First-principles data

Ba$_{4}$Nb$_{14}$O$_{23}$ (space group Cmmm) | r²SCAN | shear elastic modulus: 98.2 GPa | elastic modulus: 250 GPa | Poisson's coefficient ν: 0.27 | theoretical density: 6.83 g cm⁻³ | bulk modulus −V(∂P/∂V): 179 GPa | universal anisotropy index A^U: 0.51
La$_{8}$Co$_{2}$Ni (space group Cm) | r²SCAN | mean atoms-in-molecules (AIM) basin volume for La: 31.5 Å3 | mean atoms-in-molecules (AIM) basin volume for Co: 25.9 Å3 | mean atoms-in-molecules (AIM) basin volume for Ni: 25.5 Å3